First-principles data

formula; space group; system; functional; remark; result
rubidium palladium hydride (RbPdH₃); P6₃/mmc, #194; -; DFT-PBEsol; without LO-TO splitting; highest Γ-point phonon frequency 1443 1/cm
titanium niobium nitride (Ti₃NbN₂); Imm2, #44; -; DFT-PBEsol; -; "lowest zone-center optical phonon frequency (negative if imaginary) 194.8 1/cm; electron-phonon coupling strength λ 0.535; electronic mean free path at T = 300 K 3.048 nm"
calcium lanthanum boride (CaLaB₁₂); Fm-3m, #225; -; DFT (r2SCAN); -; "La 5d PDOS per atom integrated over occupied states 1.6; EF-referenced center of mass of the occupied La 5d partial DOS -4.79 eV; La 4f PDOS per atom integrated over occupied states 0.2; EF-referenced center of mass of the occupied La 4f partial DOS -2.99 eV; B 2p PDOS per atom integrated over occupied states 2.5; EF-referenced center of mass of the occupied B 2p partial DOS -5.51 eV"
Rb₃K₃TeS₂Se₃; R3, #146; [1-100] axis strained uniaxially by +1.5%; DFT (r2SCAN); -; calculated Eg (direct) 1.409 eV
C₁₆H₁₂N₂O₈; P-1, #2; nitrogen vacancy (VN), Wyckoff 2i, x = 0.23, y = 0.19, z = 0.63, at equilibrium with the decomposition phases; r2SCAN+rVV10 with HSE06 band edges; -; "E_f(q = 0, EF = E_VBM) 0.48 eV; E_f(q = -1, EF = E_VBM) 3.38 eV"
NaBrO₄·H₂O; C2/c, #15; -; DFT (r2SCAN); -; compression modulus 17 GPa
CdZnO2; Cmc21; -; DFT (r2SCAN); -; "elastic stiffness constant C44 50.9 GPa; elastic stiffness constant C55 38.3 GPa; elastic stiffness constant C66 12.3 GPa"
silver copper hafnium selenide (AgCuHfSe₃); Cmcm, #63; -; DFT (r2SCAN); -; "distance to the convex hull 60 meV atom⁻¹; atomisation energy per atom 4.24 eV atom⁻¹; ρ_calc 7.85 g/cm³; ΔEf with SOC -0.789 eV atom⁻¹"
potassium palladium antimonide (KPd₂Sb₂); C2/m, #12; -; r2SCAN+rVV10; -; "ωp 4.17 eV; root-mean-square Fermi velocity 6.84 ×10⁵ m/s; ρ0λ product 19.8 ×10⁻¹⁶ Ω m²; smallest principal plasma frequency 3.96 eV; ħω_p (max) 4.39 eV; ρλ product along the best axis 17.1 ×10⁻¹⁶ Ω m²"
copper magnesium cobalt oxide (CuMg₂Co₃O₈); R3m, #160; -; r2SCAN+U and HSE06; -; static dielectric constant 14.5
V₄SiO₆; Pnma, #62; -; r2SCAN+U; -; "maximum local magnetic moment 2.05 μB; net magnetization 0.00 T; lowest energy among non-FM spin configurations, referenced to FM -476 meV per magnetic atom"
cesium thallium calcium bromide (Cs₃TlCa₂Br₉); P-3m1, #164; -; hybrid DFT (HSE06); -; highest Tl on-site moment magnitude within atom-centered spheres 0.29 μB